Calculated properties

Within DFT-r2SCAN, orthorhombic Sc2Ga2Al [Fdd2] is found to have a lightness (L*) of 76, a CIELAB a* of 4, a b* coordinate in CIELAB colour space of 7 and a CIELAB chroma C* of 8.

monoclinic Zr3CoAu [C2/m] was studied in DFT-r2SCAN, where its lightness (L*) equals 81, its CIELAB a* equals 0.00, its b* coordinate in CIELAB colour space equals 6 and its CIELAB chroma C* equals 6.

Within DFT-r2SCAN, potarite (PdHg) [P4/mmm] is found to have a lightness (L*) of 76, a CIELAB a* of -1, a b* coordinate in CIELAB colour space of 0.00 and a CIELAB chroma C* of 1.

Within DFT-r2SCAN, rhombohedral Sc3Ag2Zn7 [R-3m] is found to have a lightness (L*) of 74, a CIELAB a* of 8, a b* coordinate in CIELAB colour space of 7 and a CIELAB chroma C* of 10.

orthorhombic Sr6In5Sn [Cmmm] was studied in DFT-r2SCAN, where its lightness (L*) equals 79, its CIELAB a* equals 8, its b* coordinate in CIELAB colour space equals -3 and its CIELAB chroma C* equals 8.

monoclinic Mg2RhAu3 [Pm] was studied in DFT-r2SCAN, where its lightness (L*) equals 81, its CIELAB a* equals 0.00, its b* coordinate in CIELAB colour space equals 0.00 and its CIELAB chroma C* equals 0.00.

V4Mn5Fe [P4/mmm] was studied in DFT-r2SCAN, where its lightness (L*) equals 74, its CIELAB a* equals 0.00, its b* coordinate in CIELAB colour space equals -2 and its CIELAB chroma C* equals 2.

Within DFT-r2SCAN, rhombohedral MgGeP [R-3m] is found to have a lightness (L*) of 60, a CIELAB a* of -3, a b* coordinate in CIELAB colour space of -6 and a CIELAB chroma C* of 6.